Ba₂AlBi₂ (space group Ibam) by r2SCAN+rVV10 -> cell volume per atom 38 Å^3/atom
Sr₃LaCu₄O₈ (space group Pmc2₁) by DFT (r2SCAN) -> C44 60.6 GPa, C55 43.9 GPa, C66 45.6 GPa
Ca₂CeF₈ (space group C2/m) by hybrid DFT (HSE06) -> calculated smallest valence-to-conduction band separation at the same k-point 3.91 eV, calculated band gap including spin-orbit coupling 3.79 eV
NaDyNiWO6 (space group P21) by r2SCAN+U shifted to the HSE06 gap -> refractive index n (λ → ∞) 2.11, optical permittivity ε_opt 4.45, refractive index at 589 nm 2.17, long-wavelength birefringence 0.051, refractive-index anisotropy at 589 nm 0.061, Abbe number V_d 25